DFT results

| Compound | Symmetry | Method | Result |
|---|---|---|---|
| BaSrTi2O6 | Fm-3m | rigid-ion Morse (force field) | cell volume 498.5 Å³; number of atoms in the cell 40 |
| layered perovskite K₂MgF₄ | - | DFT (PBEsol) | unit cell volume (14 atoms) 205.9 Å³ |
| Be16 Co6 V1 | #227 | DFT (r2SCAN) | unit cell volume 1671 Å³; number of formula units Z 8 |
| Al5 Cu1 Ni2 | #6 | DFT (PBEsol) | volume of the unit cell (8 atoms) 105.8 Å³ |
| F6 Pb1 Pt1 | #166 | DFT (r2SCAN) | unit cell volume (hexagonal axes, 24 atoms) 326.9 Å³; volume per atom 13.62 Å³ |
| O3 Pb1 Zr1 | #38 | r2SCAN+rVV10 | volume of the conventional unit cell (Z = 2) 145.2 Å³; volume per atom 14.52 Å³ |
| Al1 Y3 | #221 | DFT (PBEsol) | unit cell volume 104.7 Å³; number of formula units Z 1 |
| B2 KBr | - | DFT (r2SCAN) | cell volume (2 atoms) 62.84 Å³ |